Computed values

At the r²SCAN+D3(BJ)-ATM level, InGaP$_{2}$ (R3m) shows a cell volume (hexagonal axes) of 545.5 Å³, a number of formula units Z of 6 and a volume per atom of 22.73 Å³.

According to r²SCANh, Na2SrTiO4 (I-4) has a cell volume (16 atoms) of 261.4 Å³.

At the PBE level, Ca$_{5}$B$_{2}$N$_{4}$(N$_{3}$)$_{3}$ (R$\bar{3}$m) shows a cell volume (hexagonal axes, Z = 3) of 940.8 Å³ and a volume per atom of 15.68 Å³.

According to PBE, Pb$_{2}$HfTiO$_{6}$ (Pmm2) has a cell volume of 139.4 Å³ and a number of formula units Z of 1.

According to r²SCAN, PtAg8 (I4/mmm) has a cell volume (18 atoms) of 305.5 Å³.

At the SevenNet-0+D3(BJ) (machine-learned potential) level, GaAl2Se3 (C2/m) shows a cell volume (Z = 4) of 581.7 Å³ and a volume per atom of 24.24 Å³.

According to PBEsol+D3, B1 rubidium chloride has a cell volume (Z = 4) of 281.8 Å³.

At the r²SCAN level, SrNi4Ga8 (I4/mmm) shows a cell volume of 380.6 Å³, a number of formula units Z of 2 and a volume per atom of 14.64 Å³.

At the PBE level, α-germanium nitride shows a cell volume of 357.7 Å³ and a number of formula units Z of 4.

According to PBEsol, Ga$_{3}$PAs$_{2}$ (Imm2) has a cell volume (12 atoms) of 261.1 Å³.

At the PBEsol level, Cu$_{6}$AlGe (Pmm2) shows a cell volume of 96.66 Å³ and a number of formula units Z of 1.

At the HSE06 level, V$_{2}$MoRu (Fm$\bar{3}$m) shows a cell volume (Z = 4) of 216.7 Å³.